Crystal; Space group; Functional; Zero-frequency electronic refractive index; ε_inf; Optical constant n at 589 nm; Birefringence in the long-wavelength limit; Refractive-index anisotropy at 589 nm; Abbe number (ν_d)
Sr2ScInS5; Cmc21; r²SCAN shifted to the HSE06 gap; 2.34; 5.49; 2.47; 0.026; 0.041; 13